Simulation summary

With r2SCAN, of the electrons alone, at long wavelengths, we obtain for Zn3NiTi2O9 (zinc nickel titanium oxide) in P3c1, #158 a linear birefringence of 0.087 and an index of refraction (n) of 2.863.

Calculations on Ga2Se5 (gallium selenide) in I4/m, #87 with r2SCANh, of the electrons alone, at long wavelengths yield a linear birefringence of 0.563 and an index of refraction (n) of 2.955.